DFT results

Q: What does r2SCAN give for chalcomenite (CuSeO3·2H2O)?
A: The m_e* is 8.30 m_0.

Q: What does r2SCAN+rVV10 give for Ag3TaS4 (space group P-43m, no. 215)?
A: The lattice vibrational free energy at 50 K is 32 meV atom⁻¹, the lattice vibrational free energy at 100 K is 26 meV atom⁻¹, the lattice vibrational free energy at 200 K is 3 meV atom⁻¹, the lattice vibrational free energy at 298 K is -30 meV atom⁻¹, the lattice vibrational free energy at 600 K is -175 meV atom⁻¹ and the lattice vibrational free energy at 1000 K is -425 meV atom⁻¹.

Task: estimate the r2SCAN+rVV10 result for SrCuPuSe3 (space group Cmcm, no. 63).
Answer: E_hull 0.0 meV atom⁻¹, crystal binding energy relative to isolated atoms 4.65 eV per atom, D_calc 7.03 g/cm3 and E_form (SOC) -1.645 eV per atom

Q: What does r2SCAN+rVV10 give for Ta5Sb4 (space group I4/m)?
A: The compression modulus is 118 GPa.

Task: estimate the PBEsol result for SrZn2N2 (space group P-3m1) (remark: doubtful).
Answer: low-frequency dielectric constant 24.6

Task: estimate the r2SCAN result for monoclinic Pm2O3.
Answer: 5d-projected electron count per Pm site in the occupied bands 1.2, centre of gravity of the occupied Pm 5d states with respect to the top of the valence band -1.95 eV, 2p-projected electron count per O site in the occupied bands 4.9 and centre of gravity of the occupied O 2p states with respect to the top of the valence band -1.34 eV

Q: What does r2SCAN give for ZrPt6Cu5 (space group Cmmm, no. 65)?
A: The interband contribution to ε_2 at 3 eV is 16 and the interband contribution to ε_2 at 5 eV is 7.2.

Task: estimate the AMSET without the carriers' screening of phonons (r2SCAN's bands fitted to HSE06's, with spin-orbit coupling) result for BiGa2Ge4SbTe12 (space group P1, no. 1) (temperature: 600, bands: hse06, carriers: holes, doping: 19).
Answer: relative contribution of polar optical phonons to hole scattering in the pure crystal at 600 K 84 %, hole POP scattering rate at 600 K (undoped crystal) 178.7 per ps, p-type conductivity at p = 10¹⁹ cm⁻³ and 600 K (AMSET) 8 S/cm and S (AMSET, p = 10¹⁹ cm⁻³, T = 600 K) 497 uV/K

Task: estimate the r2SCAN result for MnNi4Sb (space group C2/m).
Answer: Mn 3d PDOS at E_F (states/eV/Mn atom) 0.31, Ni 3d PDOS at E_F (states/eV/Ni atom) 0.50, Sb 5s PDOS at E_F (states/eV/Sb atom) 0.065 and Sb 5p PDOS at E_F (states/eV/Sb atom) 0.27

Q: What does r2SCAN give for CaLaCu3 (space group Cmcm)?
A: The worst-axis resistivity scaling figure of merit ρ_0 × λ is 22.1 ×10⁻¹⁶ Ω m².

Q: What does r2SCAN give for melt-quenched amorphous Zr0.51Al0.28Si0.21 (remark: a learned potential made the glass)?
A: The harmonic specific heat at 100 K is 0.219 J/g·K, the harmonic specific heat at 150 K is 0.297 J/g·K, the harmonic specific heat at 200 K is 0.339 J/g·K, the harmonic specific heat at 250 K is 0.363 J/g·K, the harmonic specific heat at room temperature is 0.378 J/g·K and the harmonic specific heat at 400 K is 0.394 J/g·K.

Task: estimate the r2SCAN+rVV10 result for CsSeH (space group P2_1/m, no. 11).
Answer: computed band gap E_g 2.75 eV

Task: estimate the r2SCAN+rVV10 result for RbNa2LaCl6 (space group R3, no. 146).
Answer: electron effective mass for density of states calculations 46 m_0, 300 K effective density of conduction-band states N_C 7.8e+21 cm^-3, spacing of the two lowest CBs 0.05 eV, hole eff. mass 9.7 m_0, hole DOS effective mass 17 m_0 and effective density of states at the valence band edge at room temperature 1.8e+21 cm^-3

Q: What does r2SCAN+rVV10 give for Ca3Fe2O5 (space group Immm)?
A: The E_form is -2.49 eV per atom.

Q: What does HSE06 give for p-type carriers in β-YF3-type SmF3 (remark: The holes are so heavy that they may hop rather than move in bands, which the calculation assumes)?
A: The largest ratio of power factor to scattering time at room temperature is 16 ×10¹⁰ W/(m K² s), the largest ratio of power factor to scattering time at 600 K is 17 ×10¹⁰ W/(m K² s) and the largest ratio of power factor to scattering time at 900 K is 18 ×10¹⁰ W/(m K² s).

Task: estimate the r2SCAN+rVV10 result for Tl6SBr4 (space group P4/mnc, no. 128).
Answer: heat capacity per unit mass at constant volume and 298 K 0.172 J/g·K

Q: What does PBEsol give for InAl6Sb7 (space group R3m, no. 160) (remark: doubtful)?
A: The relative permittivity ε_r (electronic contribution, averaged over directions) is 12.53 and the isotropically averaged refractive index n(λ → ∞) is 3.539.

Q: What does HSE06 give for RbCrGe2Cl8 (space group P-3, no. 147)?
A: The computed band gap E_g is 3.13 eV.

Q: What does EAM (force field) give for CoNi3Pd4 (space group R3m, no. 160) (remark: without LO-TO splitting)?
A: The highest-frequency Γ mode without LO–TO splitting is 271 cm-1.

Q: What does r2SCAN give for CrCoPt2 (space group P4/mmm)?
A: The E_form is -0.28 eV per atom.

Q: What does r2SCAN+rVV10 give for Tl2Ta3HS6 (space group P6_3/mcm, no. 193)?
A: The D_calc is 7.94 g/cm3, the decomposition energy (negative if stable) is 5 meV atom⁻¹, the crystal binding energy relative to isolated atoms is 5.23 eV per atom and the electronic DOS g(E_F) is 0.18 per eV per atom.

Q: What does r2SCAN give for Cu3V4O12 (space group Im-3, no. 204)?
A: The net magnetic moment μ is 0.05 μ_B/atom.

Task: estimate the r2SCAN result for BaN2 (space group C2/c, no. 15).
Answer: rate of change of the top mode's frequency with pressure 5.1 cm-1/GPa, mode Grüneisen parameter of the highest-frequency phonon 0.19, minimum mode Grüneisen parameter for frequencies at or above 50 cm-1 0.13 and elastic bulk modulus 56 GPa

Q: What does PBEsol+U give for Ce3CoAlS7 (space group P63)?
A: The strongest infrared line wavenumber is 263 cm-1, the integrated intensity of the strongest infrared absorption band is 947 km/mol, the IR intensity summed over all modes is 5977 km/mol and the highest LO frequency of the IR-active modes is 482 cm-1.

Q: What does HSE06 give for a Li atom occupying a Ca lattice site in Ba2CaWO6 (space group I4/m, no. 87)?
A: The ε(+1/-1) − E_v is 1.00 eV and the E_c − ε(+1/-1) is 3.33 eV.

Q: What does PBEsol+U give for NdRuSi3 (space group I4mm, no. 107) (remark: doubtful: the cell isn't fully relaxed)?
A: The D(E) averaged from about 0.2 eV below to about 0.2 eV above E_F is 0.366 states/eV per atom, the electron spin polarization in an energy window around E_F is -2.09 % and the highest spin moment of any atom is 2.867 μB.

Q: What does HSE06 give for a vacancy on the Sb sublattice in BaSbO2Cl (space group Cmcm, no. 63)?
A: The ε(-2/-3) − E_v is 1.97 eV and the E_c − ε(-2/-3) is 2.01 eV.

Task: estimate the PBEsol result for Sr3CaRh4Sn4 (space group I4mm, no. 107).
Answer: E_form -0.64 eV per atom

Task: estimate the PBEsol result for Ba5Hf4Te13 (space group I4/mmm, no. 139).
Answer: E_form -1.12 eV per atom

Q: What does r2SCAN+rVV10 give for amorphous Ga48In28Sn24 oxide (remark: a learned potential made the glass; this method failed its lab check; its conductivities tend to be low)?
A: The thermal conductivity at room temperature from Allen-Feldman theory is 0.840 W m-1 K-1 and the 300 K thermal diffusivity is 0.328 mm²/s.

Task: estimate the r2SCAN result for Y5GaAl2 (space group I4/mcm).
Answer: EFG V_zz (Ga) 1.88 ×10²¹ V/m², EFG asymmetry (Ga) 0.00, Ga quadrupolar coupling magnitude 7.79 MHz, highest Ga NQR frequency 3.90 MHz, EFG V_zz (Al) 0.80 ×10²¹ V/m² and EFG asymmetry (Al) 0.77

Q: What does r2SCAN+rVV10 shifted to the HSE06 gap give for FrPaAs2 (space group R-3m, no. 166)?
A: The n_o(589 nm) is 5.63 and the index of refraction along c at a wavelength of 589 nm is 3.38.